{"formula": "hexagonal TaSi2(0001)/β-TeO3(0001) interface", "xc": "r²SCAN+rVV10", "shortest interatomic distance across the interface [angstrom]": 1.62}
{"formula": "cubic Ti2C(100)/zinc-blende AlSb(100) interface", "xc": "r²SCAN+rVV10", "shortest interatomic distance across the interface [angstrom]": 2.00, "interface dipole [eV]": -1.10}
{"formula": "P63/mmc NiSb(10-10) on I-42d CuGaS2(110)", "xc": "r²SCAN+rVV10", "shortest interatomic distance across the interface [angstrom]": 2.43, "interface dipole [eV]": -0.30}
{"formula": "body-centered tetragonal In(101)/cubic SrTiO3(100) interface", "xc": "r²SCAN+rVV10", "shortest interatomic distance across the interface [angstrom]": 2.34, "interface dipole [eV]": 2.34}
{"formula": "fcc Au(110)/tetragonal BaSe3(100) interface, fit 3", "xc": "r²SCAN+rVV10", "shortest interatomic distance across the interface [angstrom]": 2.49, "interface dipole [eV]": 0.423}
{"formula": "tetragonal Ta3B2(100)/tetragonal InGaAs2(100) [zincblende (110)] interface", "xc": "r²SCAN+rVV10", "shortest interatomic distance across the interface [angstrom]": 2.11, "interface dipole [eV]": -0.21}
{"formula": "Fm-3m HfC(100) on I41md TaP(001)", "xc": "r²SCAN+rVV10", "shortest interatomic distance across the interface [angstrom]": 2.13, "work function of the film minus that of the substrate [eV]": -0.360}
{"formula": "tetragonal CdSnP2(100)/tetragonal AlInAs2(001) [zincblende (100)] interface, fit 3", "xc": "r²SCAN+rVV10", "shortest interatomic distance across the interface [angstrom]": 2.34}